Calculations on tetragonal HgPd$_6$Fe [P4/mmm] with DFT (PBEsol) yield a cell volume (8 atoms) of 118.8 Å³.

With r2SCAN meta-GGA, we obtain for tetragonal TaRuVO$_6$ [P4$_2$nm] (remark: doubtful) a cell volume V (Z = 2) of 193.0 Å³.